1. VLi2O3Cl [P21/m, No. 11]: r2SCAN+rVV10 unit cell volume (Z = 2) 183.3 Å³
2. SmNiGe [Pnma]: PBEsol unit cell volume 214.4 Å³, number of atoms in the cell 12
3. InLa2Se4Br [C2/m, No. 12]: r2SCAN+rVV10 unit cell volume (Z = 2) 426.9 Å³
4. pyrite-type CdSe2: MACE-MPA-0+D3(BJ) (machine-learned potential) unit cell volume (Z = 4) 295.8 Å³
5. Hg3Cd3S2Se4 [P1, No. 1]: Stillinger-Weber (force field) unit cell volume (Z = 1) 322.9 Å³
6. InNbO4 [F-43m]: r²SCAN unit cell volume 706.0 Å³, number of atoms in the cell 24, volume per atom 29.42 Å³
7. nickel (Ni) [Pm-3n, No. 223]: r²SCAN unit cell volume (8 atoms) 85.94 Å³
8. Hf3W2Os3 intermetallic [P63/mcm, No. 193]: PBE unit cell volume (Z = 2) 284.0 Å³
9. copper germanide (Cu3Ge) [I4/mmm, No. 139]: r2SCAN+SOC unit cell volume (8 atoms) 98.92 Å³
10. lanthanum yttrium lutetium oxide (La2YLuO6) [P21/c, No. 14]: MACE-MPA-0+D3(BJ) (machine-learned potential) unit cell volume (20 atoms) 295.4 Å³
11. strontium lanthanum niobium oxide (Sr2LaNbO6) [C2/m, No. 12]: MACE-MPA-0 (machine-learned potential) unit cell volume (20 atoms) 312.2 Å³, volume per atom 15.61 Å³
12. lanthanum molybdenum carbide (La2Mo2C3) [C2/m, No. 12]: r²SCAN unit cell volume 231.4 Å³, number of formula units Z 2